First-principles data

compound; space group; theory; remark; result
Hf3ZrBN3; Pm-3m; r2SCAN meta-GGA; -; total spin moment 0.00 μB/formula unit
CsNi2Te2; I4/mmm; r2SCAN meta-GGA; -; net moment 0.00 μB/formula unit
MnNi2Bi; P4/mmm; r²SCAN+rVV10; -; magnetic moment per formula unit 0.00 μB
Mn2Ge2O7; C2/m; PBE+U; other calculations of this phase find no net moment; magnetic moment per formula unit 8.00 μB
InNb3O9; C2/c; r²SCAN+rVV10; -; total magnetic moment 0.00 μB/formula unit
CrCuAu6; P4/mmm; r2SCAN meta-GGA; -; total magnetic moment 4.57 μB/formula unit
Cs4Pb9; I4mm; r2SCAN meta-GGA; -; net magnetic moment 0.00 μB/formula unit
V6PdGa; Pm-3; TM; "doubtful: the cell isn't fully relaxed; other calculations of this phase find no net moment"; net magnetic moment 0.86 μB/formula unit